Computed values

MEAM (force field) predicts that Cu3Au-type Cu3Pt has a volume of the conventional unit cell of 50.87 Å³, a number of formula units Z of 1 and a volume per atom of 12.72 Å³. r²SCAN gives CsCl-type MnPt (remark: not the ground state) a volume of the conventional unit cell of 30.11 Å³ and a number of formula units Z of 1. r²SCAN gives ZrTi3O8 (P2) a volume of the conventional unit cell of 129.2 Å³ and a number of atoms in the cell of 12. PET-MAD-S 1.6 (machine-learned potential) gives ordered Ga0.5Al0.5As (F-43m) a volume of the conventional unit cell of 1464 Å³ and a number of atoms in the cell of 64. PET-OMAD-S (machine-learned potential) gives NbPt4 (I4/m) a volume of the conventional unit cell of 153.3 Å³ and a number of atoms in the cell of 10. r²SCAN gives titanium chromium phosphide (TiCrP8) (C2) (remark: doubtful) a volume of the conventional unit cell (20 atoms) of 327.0 Å³ and a volume per atom of 16.35 Å³. GGA-PBEsol gives the Au-Rh-Cu compound AuRhCu2 (P4/mmm) a volume of the conventional unit cell (4 atoms) of 53.25 Å³ and a volume per atom of 13.31 Å³. r²SCAN gives the Ti-In compound Ti7In (P-6m2) a volume of the conventional unit cell of 141.8 Å³, a number of atoms in the cell of 8 and a volume per atom of 17.72 Å³. MACE-MPA-0 (machine-learned potential) gives zirconium molybdenum nitride (ZrMoN2) (P4/mmm) a volume of the conventional unit cell (Z = 1) of 45.22 Å³. r²SCAN predicts that Ga4N12P4Si3 (P-43n) has a volume of the conventional unit cell (Z = 2) of 555.2 Å³ and a volume per atom of 12.07 Å³. MACE-MPA-0 (machine-learned potential) predicts that the Fe-Pd compound Fe3Pd4 (R3) has a volume of the conventional unit cell (hexagonal axes) of 300.9 Å³ and a number of formula units Z of 3. r2SCAN+rVV10 gives rubidium potassium palladium carbide (RbK3Pd2C4) (Pm) a volume of the conventional unit cell of 241.2 Å³, a number of formula units Z of 1 and a volume per atom of 24.12 Å³.